First-principles data

BaBi2 in P21/m, (10-2) surface, ending in Bi over BaBi; r2SCAN+rVV10; tensile surface stress averaged over directions 0.6 N/m
CaVO₃ in R3̄c, #167, (011̄8) slab, O termination above CaVO; DFT (r2SCAN); tensile surface stress averaged over directions -0.2 N/m
KSrPO4 in Pnma, (001) surface, ending in Sr over 2 O; DFT (r2SCAN); tensile surface stress averaged over directions -0.2 N/m
Fe₆AlSi in P4/mmm, #123, (112) slab, Fe₆AlSi termination above Fe₆AlSi; DFT (r2SCAN); tensile surface stress averaged over directions 2.6 N/m
Ru5Al4Ge in P4/mmm, (101) surface, ending in RuAl over RuAl and RuGe; DFT (r2SCAN); tensile surface stress averaged over directions 1.4 N/m
ZrWMo in Imma, (101) surface, ending in half a plane of Mo over Zr; DFT (r2SCAN); tensile surface stress averaged over directions 2.0 N/m
corundum-type Ti2O3 in R-3c, (01-12) surface, ending in O over Ti; DFT (r2SCAN); tensile surface stress averaged over directions 0.5 N/m
Tl3PS4 in Pnma, (001) surface, ending in Tl over S, 2 S (out of PS2), P (out of PS2) and 2 Tl; r2SCAN+rVV10; tensile surface stress averaged over directions 0.3 N/m
Ba2As in I4/mmm, (110) surface, ending in half a plane of Ba over BaAs; r2SCAN+rVV10; tensile surface stress averaged over directions 0.7 N/m
YInO₃ in P6₃cm, #185, (101̄0) slab, O termination above YInO, O and YInO₃; DFT (r2SCAN); tensile surface stress averaged over directions 0.8 N/m
Cu5Sn2S7 in C2, (20-1) surface, ending in half a plane of Cu over S; DFT (r2SCAN); tensile surface stress averaged over directions -0.1 N/m
BaLa₂ZnO₅ in I4/mcm, #140, (112) slab, half a plane of Zn₂O₂ termination above O; DFT (r2SCAN); tensile surface stress averaged over directions 0.7 N/m
B2 ZrRu in Pm3̄m, #221, (100) slab, half a plane of Ru termination above Zr; DFT (r2SCAN); tensile surface stress averaged over directions 1.8 N/m
Pt₃Ge in C2/m, #12, (001) slab, half a plane of Pt termination above Ge; DFT (r2SCAN); tensile surface stress averaged over directions 1.7 N/m
TaIr in Pmma, #51, (001) slab, Ir termination above 2 Ta; DFT (r2SCAN); tensile surface stress averaged over directions 2.0 N/m
RuRhZnSn in F4̄3m, #216, (110) slab, RuRhZnSn termination above RuRhZnSn; DFT (r2SCAN); tensile surface stress averaged over directions 3.1 N/m
Zr₅CN₄ in R3̄m, #166, (0001) slab, half a plane of Zr termination above N, Zr, N and Zr; DFT (r2SCAN); tensile surface stress averaged over directions 0.7 N/m
ordered Mg₀.₅Zn₀.₅Te in I4̄2d, #122, (110) slab, Te termination above MgZn; r2SCAN+rVV10; tensile surface stress averaged over directions 0.3 N/m
CeNi₂Al₃ in P6/mmm, #191, (101̄1) slab, half a plane of Al termination above Ni; DFT (r2SCAN); tensile surface stress averaged over directions 0.6 N/m
BaRh₂ in Fd3̄m, #227, (100) slab, half a plane of Ba termination above 2 Rh; DFT (r2SCAN); tensile surface stress averaged over directions 0.8 N/m
NiCoAsO₆ in P3̄1c, #163, (101̄0) slab, AsO₂ (out of CoAsO₄) termination above CoO₂ (out of CoAsO₄) and Ni₂O₄; DFT (r2SCAN); tensile surface stress averaged over directions -0.3 N/m
Ga2Se5 in C2/m, (10-1) surface, ending in half a plane of Se over Se and Se; r2SCAN+rVV10; tensile surface stress averaged over directions 0.0 N/m
CaMg₂As₂ in P3̄m1, #164, (101̄1) slab, Mg termination above As; DFT (r2SCAN); tensile surface stress averaged over directions 0.6 N/m
LaNiBN in P4/nmm, #129, (110) slab, half a plane of Ni termination above LaBN; DFT (r2SCAN); tensile surface stress averaged over directions 1.5 N/m
cubic SrCrO₃, (211) slab, half a plane of O termination above SrCrO; DFT (r2SCAN); tensile surface stress averaged over directions -0.3 N/m
FeB-type EuCu, (001) slab, Cu termination above Eu; DFT (r2SCAN); tensile surface stress averaged over directions 0.4 N/m
C₂₂H₂₀CuN₄O₆ in P1̄, #2, (001) slab, H (out of CH) termination above O, H, CN (out of C₂N), C, H, C, C (out of C₂N), H, C (out of CH) and H; r2SCAN+rVV10; tensile surface stress averaged over directions 0.1 N/m
Mg₃Ti₂Al₁₈ in Fd3̄m, #227, (110) slab, 1.5 Al (out of 5 Al) termination above half a plane of MgTi, 2 Al, 3.5 Al (out of 5 Al) and Mg₂TiAl₄; DFT (r2SCAN); tensile surface stress averaged over directions 1.2 N/m